formula  symmetry  method  result
Al₄Ti₈C₃O  P3̄m1, #164  DFT (r2SCAN)  principal EFG component Vzz at the O site -1.09 ×10²¹ V/m²; asymmetry parameter of the electric field gradient at O 0.00; absolute value of eQV_zz/h at the oxygen nucleus 0.676 MHz; highest-frequency O NQR line 0.203 MHz
MnZnP₂O₇  P1̄, #2  r2SCAN+U  principal EFG component Vzz at the Zn site 3.22 ×10²¹ V/m²; asymmetry parameter of the electric field gradient at Zn 0.25; absolute value of eQV_zz/h at the zinc nucleus 9.51 MHz; highest-frequency Zn NQR line 2.82 MHz; principal EFG component Vzz at the Mn site 6.77 ×10²¹ V/m²; asymmetry parameter of the electric field gradient at Mn 0.13
Sn₂Al₃AuY₃  P6̄2m, #189  DFT (r2SCAN)  principal EFG component Vzz at the Y site -0.84 ×10²¹ V/m²; principal EFG component Vzz at the Al site 0.98 ×10²¹ V/m²; asymmetry parameter of the electric field gradient at Al 0.54; absolute value of eQV_zz/h at the aluminum nucleus 3.47 MHz; highest-frequency Al NQR line 0.990 MHz
Sc₃OS  Cmcm, #63  DFT (r2SCAN)  principal EFG component Vzz at the O site 1.57 ×10²¹ V/m²; asymmetry parameter of the electric field gradient at O 0.80; absolute value of eQV_zz/h at the oxygen nucleus 0.974 MHz; highest-frequency O NQR line 0.266 MHz; principal EFG component Vzz at the S site -1.83 ×10²¹ V/m²; asymmetry parameter of the electric field gradient at S 0.02
BaZn2Ga  Amm2  DFT (r2SCAN)  principal EFG component Vzz at the Ga site -3.40 ×10²¹ V/m²; asymmetry parameter of the electric field gradient at Ga 0.88; absolute value of eQV_zz/h at the gallium nucleus 14.1 MHz; highest-frequency Ga NQR line 7.89 MHz
Ra2AmB6O12  R-3  DFT (r2SCAN)  principal EFG component Vzz at the Ra site 26.1 ×10²¹ V/m²; asymmetry parameter of the electric field gradient at Ra 0.00; principal EFG component Vzz at the B site 2.51 ×10²¹ V/m²; asymmetry parameter of the electric field gradient at B 0.64; absolute value of eQV_zz/h at the boron nucleus 2.46 MHz; highest-frequency B NQR line 1.31 MHz
ScAsTe  Pnma  DFT (r2SCAN)  principal EFG component Vzz at the Sc site -0.37 ×10²¹ V/m²; asymmetry parameter of the electric field gradient at Sc 0.47; absolute value of eQV_zz/h at the scandium nucleus 1.96 MHz; highest-frequency Sc NQR line 0.409 MHz; principal EFG component Vzz at the As site -24.6 ×10²¹ V/m²; asymmetry parameter of the electric field gradient at As 0.31
Al₄Ag₂La  Cmmm, #65  DFT (r2SCAN)  principal EFG component Vzz at the La site 6.58 ×10²¹ V/m²; asymmetry parameter of the electric field gradient at La 0.06; absolute value of eQV_zz/h at the lanthanum nucleus 32.8 MHz; highest-frequency La NQR line 7.03 MHz